Calculated properties

compound	symmetry	case	functional	result
Co$_{3}$Ni	Pm-3m	-	DFT (r2SCAN)	atomic volume 10.7 A^3/atom
Cu$_{5}$AlSi	Cmcm	-	DFT (r2SCAN)	worst-axis resistivity scaling figure of merit ρ$_{0}$ × λ 16.0 ×10⁻¹⁶ Ω m²
TlSi$_{3}$As$_{3}$	Pbam	-	r²SCAN+rVV10	shortest Si–Si distance 2.32 Å; shortest Si–As bond length 2.34 Å; shortest Tl–As bond length 3.35 Å
GdWN3	P21/m	-	DFT (r2SCAN)	band gap pressure coefficient 9.7 meV/GPa; calculated band gap volume deformation potential -1.26 eV; calculated volume deformation potential of the minimum direct band gap -2.27 eV; log-log slope of magnetic moment versus volume 0.01; bulk modulus (K) 131 GPa
InHf3F15	R-3c	-	DFT (r2SCAN)	bulk/shear modulus ratio 1.94; longitudinal speed of sound 5.16 km/s; transverse sound velocity 2.85 km/s; average elastic wave velocity v$_{m}$ 3.17 km/s; Debye temperature 410 K; amorphous limit of the lattice thermal conductivity 1.1 W/(m·K)
PdCrF$_{6}$	P-1	-	r²SCAN+U	bulk modulus B$_{0}$ 50 GPa
tetragonal tantalum arsenide (001)/cubic MgAg(110), lattice match 4	-	-	r²SCAN+rVV10	smallest cross-interface atomic separation 2.70 Å
CH$_{8}$N$_{3}$O$_{3}$P	P2$_{1}$	-	r²SCAN+rVV10	m$_{h}$* along a 3.8 mₑ
LaRhPt$_{4}$	Cmmm	-	DFT (r2SCAN)	atomic volume 18.4 A^3/atom
CsPbFe2Cl8	P-1	-	r²SCAN+U+rVV10	average partial charge on cesium by Bader partitioning 0.90 e; average partial charge on lead by Bader partitioning 1.37 e; average partial charge on iron by Bader partitioning 1.49 e; average partial charge on chlorine by Bader partitioning -0.66 e
Al2VO(BO3)2	R32	-	r²SCAN+U	avg. spin mag. moment per V (own + induced) 3 Bohr magnetons
ordered Sn$_{0.5}$Ge$_{0.4375}$Si$_{0.0625}$	P3m1	+1% equibiaxial strain in (11-20)	GFN1-xTB (tight binding)	atomic volume 28.7 A^3/atom
SrBiO3	R3	(11-20) surface, ending in O over 2 O, from the bulk band edges	hybrid DFT (HSE06)	E$_{vac}$ − E$_{CBM}$ 2.81 eV
La2Mg2Co	P4/mmm	-	DFT (r2SCAN)	avg. Bader vol. (La) 28.7 Å3; avg. Bader vol. (Mg) 25.2 Å3; avg. Bader vol. (Co) 32.9 Å3
In9SnTe6	I4/m	-	r²SCAN+rVV10	Re(ε) at 633 nm 6.3; optical dielectric constant (imaginary part, 633 nm) 42
In3Se4	C2/m	-	r²SCAN+rVV10	Im ε$_{inter}$ at ħω = 3 eV 7.7; Im ε$_{inter}$ at ħω = 5 eV 10